Re2S3Se (Pm) was studied in rVV10, where its volume equals 19.1 Å³ per atom.